Simulation summary

Crystal  Space group  Case  Theory  Remark  Result
Zr4Pd4LiAg3  Imm2, #44  -  r²SCAN  -  density 8.716 g/cm3; average nearest-neighbor distance 2.782 angstrom; a 4.941 angstrom; cell parameter along the b axis 9.877 angstrom; cell parameter along the c axis 8.753 angstrom; avg. distance from Ag to its 10 NNs 2.898 angstrom
MgPtCuIn  F-43m, #216  -  r²SCAN  -  per-atom electron population of the occupied Pt(5d) states 9.3; occupied Pt 5d band centre relative to E_F -3.49 eV; per-atom electron population of the occupied Cu(3d) states 9.8; occupied Cu 3d band centre relative to E_F -3.19 eV; per-atom electron population of the occupied In(5s) states 1.3; occupied In 5s band centre relative to E_F -6.65 eV
Sr3Os2O10  C2/m, #12  -  r²SCAN  -  conduction-band effective mass 3.80 m_0
SrBe2PAs  I4mm  -  r²SCAN  -  bulk modulus B 70 GPa
chalcopyrite GaAs0.5P0.5  -  -  r²SCAN  -  11 component of the elastic stiffness tensor in Voigt notation 130 GPa; 12 component of the elastic stiffness tensor in Voigt notation 55.2 GPa; 13 component of the elastic stiffness tensor in Voigt notation 55.5 GPa; 33 component of the elastic stiffness tensor in Voigt notation 129 GPa; 44 component of the elastic stiffness tensor in Voigt notation 66.8 GPa; 66 component of the elastic stiffness tensor in Voigt notation 66.5 GPa
Y2Pt3AuGa4  P-4m2  neutral Pt vacancy (4-fold site), 30-atom cell, from the pure elements  GGA-PBEsol  -  defect formation enthalpy ΔH_f 1.63 eV
Ti2V3Mn  R-3m, #166  -  GGA-PBEsol  without LO-TO splitting  highest optical phonon frequency at Γ 388 cm⁻¹
Sc2PdSi  Amm2  -  r²SCAN  -  per-atom electron population of the occupied Sc(3d) states 1.8; occupied Sc 3d band centre relative to E_F -2.02 eV; per-atom electron population of the occupied Pd(4d) states 9.2; occupied Pd 4d band centre relative to E_F -3.80 eV; per-atom electron population of the occupied Si(3p) states 3.4; occupied Si 3p band centre relative to E_F -2.65 eV
alpha-quartz SiO2  P3221  Al on Si's site  HSE  -  magnetic moment (q = +1) 2 Bohr magnetons; magnetic moment (q = 0) 1 Bohr magnetons; magnetic moment (q = -1) 0 Bohr magnetons
ScWN3  P21/m, #11  -  r2SCAN shifted to the HSE06 gap  -  n_∞ 2.75; high-frequency dielectric constant ε_∞ 7.58; optical constant n at 589 nm 3.06; long-wavelength birefringence 0.196; Δn(589 nm) 0.449; threshold energy for direct absorption of 1 per micrometer 2.22 eV
RbNdTa2O6  P1, #1  -  r²SCAN  -  density 7.68 g/cm3; energy relative to the most stable decomposition products 82 meV/atom; D(E_F) 0.09 per eV per atom
C3H8MgN2O6  P212121, #19  -  r2SCAN+rVV10  -  EFG tensor eigenvalue V_zz for Mg 0.45 ×10²¹ V/m²; η_Q(Mg) 0.15; abs(C_Q) for Mg 2.16 MHz; highest nuclear quadrupole resonance frequency of magnesium 0.645 MHz